DFT results

Formula & Space group & Theory & Result \\
\hline
C14H19NO5 & P1 & r2SCAN with spin–orbit coupling & valence spin splitting 0.00 meV; conduction spin splitting 0.00 meV \\
K2CeHgS4 & P2/m & r2SCAN with spin–orbit coupling & valence spin splitting 0.00 meV; valence spin splitting coefficient α 0.00 eV Å; conduction spin splitting 0.00 meV; conduction spin splitting coefficient α 0.00 eV Å \\
ZnAlON & Pmc2₁ & r2SCAN with spin–orbit coupling & valence spin splitting 0.00 meV; valence spin splitting coefficient α 0.05 eV Å; conduction spin splitting 0.00 meV \\
RbBi2Br7 & P-1 & r2SCAN with spin–orbit coupling & valence spin splitting 0.00 meV; valence spin splitting coefficient α 0.00 eV Å; conduction spin splitting 0.00 meV; conduction spin splitting coefficient α 0.00 eV Å \\